DFT results

Si(001) + 2 P + 2 H (structure 852613)
functional: PBEsol
E − E_start: -3.11 eV